At the r2SCAN level, the (100) surface of MgN₂O₆ in #205 (terminated by a half layer of Mg over O, from the bulk band edges) shows a surface electron affinity of 3.97 eV. According to r2SCAN, the (101̄1) surface of VCu₃TeS₃ in #160 (terminated by a half layer of Cu over 2 S, from the bulk band edges) has a surface electron affinity of 3.54 eV. At the r2SCAN+rVV10 level, the (100) surface of MnMg₃O₄ in #139 (4.3 Å film) (remark: not the ground state) shows a surface electron affinity of 2.02 eV. At the HSE06 level, the (100) surface of TiUBaO₆ in #14 (terminated by Ba over O, from the bulk band edges) shows a surface electron affinity of 0.79 eV.